Calculated properties

1. double perovskite barium indium niobate, oxygen-site nitrogen (N_O): HSE06 transition level above valence band (+3/+2) 0.70 eV, transition level below conduction band (+3/+2) 4.42 eV, transition level above valence band (+2/0) 1.65 eV, transition level below conduction band (+2/0) 3.47 eV, transition level above valence band (0/-1) 1.72 eV, transition level below conduction band (0/-1) 3.40 eV
2. tribarium silicate (#140), hydrogen interstitial defect (H_i): r2SCAN with HSE06 band edges transition level above valence band (+1/-1) 3.47 eV, transition level below conduction band (+1/-1) 1.55 eV
3. GaZnLa3Se7 (#173), lanthanum antisite on the gallium site (La_Ga): r2SCAN+rVV10 with HSE06 band edges transition level above valence band (0/-2) 1.83 eV, transition level below conduction band (0/-2) 0.62 eV
4. double perovskite DyBa2SbO6, vacancy on the dysprosium sublattice (V_Dy): r2SCAN with HSE06 band edges (remark: further charges may be stable; 4f levels left out) transition level above valence band (+1/-2) 1.21 eV, transition level below conduction band (+1/-2) 4.43 eV, transition level above valence band (-2/-3) 1.27 eV, transition level below conduction band (-2/-3) 4.36 eV
5. BaGe2P2 (#105), phosphorus-site silicon (Si_P): r2SCAN with HSE06 band edges transition level above valence band (0/-1) 0.56 eV, transition level below conduction band (0/-1) 0.70 eV
6. low quartz (silica), silicon-site boron (B_Si): r2SCAN transition level above valence band (+1/0) -0.12 eV, transition level above valence band (0/-1) 1.17 eV
7. antiperovskite Sr3GeO (#62), germanium-site boron (B_Ge): r2SCAN+rVV10 with HSE06 band edges transition level above valence band (0/-1) 0.33 eV, transition level below conduction band (0/-1) 0.41 eV
8. Cd2OSe (I-42d), In on Cd's site: HSE06 (remark: further charges may be stable) transition level above valence band (+1/0) 0.84 eV, transition level below conduction band (+1/0) 0.00 eV